crystal & space group & functional & result \\
\hline
ScRuIn3 & Pm-3m & r2SCAN meta-GGA & states at the Fermi level per eV per atom of its element (Sc 3d) 0.36; states at the Fermi level per eV per atom of its element (Ru 4d) 0.50; states at the Fermi level per eV per atom of its element (In 5s) 0.022; states at the Fermi level per eV per atom of its element (In 5p) 0.16 \\
ordered Sr$_{0.5}$Ca$_{0.5}$PtGa & P-3m1, trigonal & r2SCAN meta-GGA & states at the Fermi level per eV per atom of its element (Sr 4d) 0.41; states at the Fermi level per eV per atom of its element (Ca 3d) 0.34; states at the Fermi level per eV per atom of its element (Pt 5d) 0.23; states at the Fermi level per eV per atom of its element (Ga 4s) 0.055; states at the Fermi level per eV per atom of its element (Ga 4p) 0.79 \\